MoCo8 (space group I4/mmm, tetragonal) by DFT (r2SCAN) => energy above the hull (EAH) 143 meV atom⁻¹, cohesive energy Ec 4.68 eV per atom, density of states at the Fermi level 0.98 per eV per atom, unrenormalised electronic heat capacity coefficient 20.79 mJ/(mol K²), crystal density 9.24 g/cm3
NaLa2AuO6 (space group P21/c), element: Au by r²SCAN, harmonic, at constant volume => harmonic vibrational heat capacity at 298 K calculated with r2SCAN 202 J/(mol K)
Y3Sc4Ir4 (space group Immm, orthorhombic) by DFT (r2SCAN) => energy above the hull (EAH) 77 meV atom⁻¹, cohesive energy Ec 6.00 eV per atom, density of states at the Fermi level 0.56 per eV per atom, unrenormalised electronic heat capacity coefficient 14.6 mJ/(mol K²), crystal density 8.58 g/cm3, formation energy with SOC -0.806 eV per atom
La6GeAs2Te3 (space group C2/m, monoclinic) by r²SCAN+rVV10 => energy above the hull (EAH) 1 meV atom⁻¹, cohesive energy Ec 5.37 eV per atom, density of states at the Fermi level 0.38 per eV per atom, unrenormalised electronic heat capacity coefficient 10.9 mJ/(mol K²), crystal density 6.26 g/cm3, formation energy with SOC -1.778 eV per atom
La2Y6Mg (space group Pnnm, orthorhombic) by DFT (r2SCAN) => energy above the hull (EAH) 94 meV atom⁻¹, cohesive energy Ec 3.75 eV per atom, density of states at the Fermi level 1.03 per eV per atom, unrenormalised electronic heat capacity coefficient 21.96 mJ/(mol K²), crystal density 4.68 g/cm3
amorphous Si68Al32 oxynitride with 68% N by r²SCAN+rVV10 (remark: a learned potential made the glass) => vibrational entropy (300 K) 1.35 k_B per atom, zero-point vibrational energy (ZPVE) 105 meV atom⁻¹
La5Mg2Ru3 (space group I2_13, cubic) by DFT (r2SCAN) => energy above the hull (EAH) 0.0 meV atom⁻¹, cohesive energy Ec 4.48 eV per atom, density of states at the Fermi level 0.41 per eV per atom, unrenormalised electronic heat capacity coefficient 9.6 mJ/(mol K²), crystal density 6.81 g/cm3
BaAl2O(BO3)2 (space group R32) by r²SCAN, harmonic, at constant volume => harmonic vibrational heat capacity at 298 K calculated with r2SCAN 187 J/(mol K)
MnRh3 (space group Cmmm, orthorhombic) by DFT (r2SCAN) => energy above the hull (EAH) 2 meV atom⁻¹, cohesive energy Ec 5.11 eV per atom, density of states at the Fermi level 1.03 per eV per atom, unrenormalised electronic heat capacity coefficient 9.68 mJ/(mol K²), crystal density 10.98 g/cm3
YCu2Te3 (space group C2/m, monoclinic), element: Cu by r²SCAN+rVV10, harmonic => upper edge divided by lower edge of the lowest-frequency gap in the r2SCAN phonon spectrum (set to 1 without a gap) 1, E_ZPE (r2SCAN) 22.2 meV atom⁻¹, r2SCAN phonon entropy Sph(298 K) 250.2 J/(mol K), r2SCAN Cu-projected mean phonon frequency ⟨ω⟩ 127 1/cm, mean force constant of Cu (r2SCAN) 69 N/m, square root of the one-axis MSD of copper atoms at 0 K calculated with the r²SCAN functional 0.0509 angstrom
Mn2FeAl (space group Pmm2) by DFT (r2SCAN) => energy above the hull (EAH) 42 meV atom⁻¹, cohesive energy Ec 3.82 eV per atom, density of states at the Fermi level 0.53 per eV per atom, unrenormalised electronic heat capacity coefficient 5.00 mJ/(mol K²), crystal density 6.03 g/cm3
Sr6InGa (space group I4/mmm) by DFT (r2SCAN) => energy above the hull (EAH) 65 meV atom⁻¹, cohesive energy Ec 2.24 eV per atom, density of states at the Fermi level 0.72 per eV per atom, unrenormalised electronic heat capacity coefficient 13.52 mJ/(mol K²), crystal density 3.39 g/cm3
PtSnSe (space group Pca2_1, orthorhombic) by DFT (r2SCAN) => CV,m at 50 K 23.1 J/(mol K), CV,m at 100 K 51.0 J/(mol K), CV,m at 200 K 67.5 J/(mol K), CV,m at 298 K 71.4 J/(mol K), CV,m at 600 K 73.8 J/(mol K), CV,m at 1000 K 74.4 J/(mol K)
a-Si0.84Zr0.16O1.24N0.507 by r²SCAN+rVV10 (remark: a learned potential made the glass) => vibrational entropy (300 K) 1.64 k_B per atom, zero-point vibrational energy (ZPVE) 101 meV atom⁻¹
ScZnAl (space group Immm, orthorhombic) by DFT (r2SCAN) => energy above the hull (EAH) 22 meV atom⁻¹, cohesive energy Ec 3.50 eV per atom, density of states at the Fermi level 0.57 per eV per atom, unrenormalised electronic heat capacity coefficient 3.99 mJ/(mol K²), crystal density 4.29 g/cm3
RbAuS (space group Cmcm, orthorhombic) by DFT (PBEsol) => softest optical mode frequency at q = 0 (negative if unstable) 31.47 1/cm, average linear CTE at 300 K 38.73 ×10⁻⁶ K⁻¹, thermodynamic Grüneisen parameter γth at 300 K 1.274, Cp(300 K) 74.22 J/(mol K), S at 298.15 K 141.09 J/(mol K)
zeta-vanadium pentoxide (V2O5) by DFT (r2SCAN) => S_vib(100 K) 29.4 J/(mol K), S_vib(200 K) 80.5 J/(mol K), S_vib(298 K) 125.3 J/(mol K), S_vib(600 K) 224.7 J/(mol K), S_vib(1000 K) 307.3 J/(mol K) [lab value: V2O5 (Pmmn): standard entropy = 131 J/(mol K) (298 K)]
Nb4WGe3 (space group I4/mcm, tetragonal) by PBEsol+DMFT => γel 12.576 mJ/(mol K²)
Sr2Ni4InGe3 (space group P-4m2, tetragonal) by DFT (r2SCAN) => energy above the hull (EAH) 78 meV atom⁻¹, cohesive energy Ec 4.04 eV per atom, density of states at the Fermi level 0.64 per eV per atom, unrenormalised electronic heat capacity coefficient 15.0 mJ/(mol K²), crystal density 6.84 g/cm3
SrCa2P2 (space group P-3m1, trigonal) by r²SCAN+rVV10 => S_vib(50 K) 14.5 J/(mol K), S_vib(100 K) 51.0 J/(mol K), S_vib(200 K) 115.0 J/(mol K), S_vib(298 K) 160.0 J/(mol K), S_vib(600 K) 244.0 J/(mol K), S_vib(1000 K) 307.0 J/(mol K)
La3BiO7 (space group Cmcm, orthorhombic) by DFT (r2SCAN) => S_vib(50 K) 28 J/(mol K), S_vib(100 K) 85 J/(mol K), S_vib(200 K) 195 J/(mol K), S_vib(298 K) 279 J/(mol K), S_vib(600 K) 454 J/(mol K), S_vib(1000 K) 590 J/(mol K)
a-Ge26S74 by r²SCAN+rVV10 (remark: a learned potential made the glass) => vibrational entropy (300 K) 3.70 k_B per atom, zero-point vibrational energy (ZPVE) 43.5 meV atom⁻¹
Ni3Sn with Cu on 4 of 18 Ni sites and Sb on 2 of 6 Sn sites by DFT (r2SCAN) => relative formation volume -16.00 %, formation enthalpy -0.1035 eV/atom, formation energy relative to competing phases 0.0496 eV/atom
Zr3Ni2PdZn3 (space group P-62m, hexagonal) by DFT (r2SCAN) => energy above the hull (EAH) 0.0 meV atom⁻¹, cohesive energy Ec 4.38 eV per atom, density of states at the Fermi level 0.64 per eV per atom, unrenormalised electronic heat capacity coefficient 13.50 mJ/(mol K²), crystal density 7.99 g/cm3
Hf2MoSi2 (space group P4/mbm, tetragonal) by PBEsol+DMFT => γel 3.480 mJ/(mol K²)
Pd3Ag4Au2 (space group C2/m) by DFT (r2SCAN) => energy above the hull (EAH) 8 meV atom⁻¹, cohesive energy Ec 3.51 eV per atom, density of states at the Fermi level 0.24 per eV per atom, unrenormalised electronic heat capacity coefficient 5.13 mJ/(mol K²), crystal density 12.83 g/cm3, formation energy with SOC -0.104 eV per atom
BaW2P2 (space group I4/mmm, tetragonal) by DFT (r2SCAN) => energy above the hull (EAH) 79 meV atom⁻¹, cohesive energy Ec 5.55 eV per atom, density of states at the Fermi level 0.43 per eV per atom, unrenormalised electronic heat capacity coefficient 5.00 mJ/(mol K²), crystal density 9.00 g/cm3, formation energy with SOC -0.595 eV per atom
Y2ScInO (space group P4/mmm, tetragonal) by DFT (r2SCAN) => energy above the hull (EAH) 30 meV atom⁻¹, cohesive energy Ec 5.08 eV per atom, density of states at the Fermi level 0.74 per eV per atom, unrenormalised electronic heat capacity coefficient 8.75 mJ/(mol K²), crystal density 5.75 g/cm3
Yb2RuB6 (space group Pbam, orthorhombic) by DFT (r2SCAN) => energy above the hull (EAH) 0.0 meV atom⁻¹, cohesive energy Ec 5.92 eV per atom, density of states at the Fermi level 0.77 per eV per atom, unrenormalised electronic heat capacity coefficient 16.38 mJ/(mol K²), crystal density 9.14 g/cm3, formation energy with SOC -0.669 eV per atom
MgCd3S4 (space group P-43m, cubic) by r²SCAN+rVV10 => S_vib(50 K) 43.2 J/(mol K), S_vib(100 K) 101.6 J/(mol K), S_vib(200 K) 198.4 J/(mol K), S_vib(298 K) 268.0 J/(mol K), S_vib(600 K) 400.8 J/(mol K), S_vib(1000 K) 500.8 J/(mol K)
Y4PTeS2 (space group P2/m, monoclinic) by DFT (r2SCAN) => energy above the hull (EAH) 60 meV atom⁻¹, cohesive energy Ec 5.49 eV per atom, density of states at the Fermi level 0.36 per eV per atom, unrenormalised electronic heat capacity coefficient 6.72 mJ/(mol K²), crystal density 5.08 g/cm3, formation energy with SOC -1.987 eV per atom
PdAu2Bi2Sb2 (space group C2/m, monoclinic) by r²SCAN+rVV10 => energy above the hull (EAH) 91 meV atom⁻¹, cohesive energy Ec 3.31 eV per atom, density of states at the Fermi level 0.39 per eV per atom, unrenormalised electronic heat capacity coefficient 6.37 mJ/(mol K²), crystal density 11.26 g/cm3, formation energy with SOC -0.043 eV per atom